Calculated properties

formula & functional & remark & mass density ρ$_m$ [g/cm3] & Young's modulus [GPa] & mean coordination of the cations & bond length averaged over all bonds [Å] & formation energy relative to the pure elements [eV atom⁻¹] \\
\hline
amorphous Hf34Al31Si29La6 oxynitride with 13% N & r2SCAN+rVV10 & a learned potential made the glass & 5.518 & 131.367 & 5.104 & 1.968 & -3.071 \\